{"formula": "InZn3CuS5 (02-1)", "sg": "P1", "case": "CuZn3InS4-terminated, with S beneath, from the bulk band edges", "xc": "HSE06 hybrid DFT", "surface ionization energy [eV]": 6.16}
{"formula": "HgAgCl4", "sg": "P21/c", "xc": "r²SCAN+rVV10", "hull distance [meV per atom]": 25, "cohesive energy of the solid [eV per atom]": 2.21, "ρ [g/cc]": 4.91, "ΔHf (incl. SOC) [eV per atom]": -0.682}